1. tetragonal Au1 Sc5 Zn4 in #123: r2SCAN interband ε2 (3 eV) 11, interband ε2 (5 eV) 7.7
2. orthorhombic In5 Pt2 Y1 in #71: r2SCAN interband ε2 (0.5 eV) 62, interband ε2 (0.75 eV) 42, interband ε2 (1 eV) 35, interband ε2 (1.25 eV) 31, interband ε2 (1.5 eV) 34, interband ε2 (2 eV) 30
3. orthorhombic Au4 Ca1 Zn1 in #63: r2SCAN interband ε2 (0.5 eV) 84, interband ε2 (0.75 eV) 59, interband ε2 (1 eV) 46, interband ε2 (1.25 eV) 31, interband ε2 (1.5 eV) 22, interband ε2 (2 eV) 11
4. orthorhombic Ga1 Pu1 in #71: r2SCAN interband ε2 (3 eV) 14, interband ε2 (5 eV) 8.5